Simulation summary

## Ag$_2$ZnF$_4$ in I4/mmm
r²SCAN results
D$_{calc}$: 6.19 g/cm³
E$_{hull}$ (compound itself excluded from the hull): 44 meV atom⁻¹
cohesive energy per atom: 3.27 eV/atom

## LiHgTa$_2$O$_6$ in R$\bar{3}$
the Bethe-Salpeter equation (on r2SCAN's bands) results
BSE-calculated electron–hole binding energy of the lowest-lying spin-singlet exciton: 0.564 eV
energy of the first non-dark singlet exciton relative to the lowest singlet: 0.000 meV
singlet–triplet energy gap ΔE$_{ST}$: 1165.4 meV

## CsTa3Se6 in P-62m
PBE results
net magnetic moment μ: 0.00 μB/atom

## SrB$_2$ in P6/mmm
MACE-MPA-0 (machine-learned potential) results
E$_f$: 0.16 eV/atom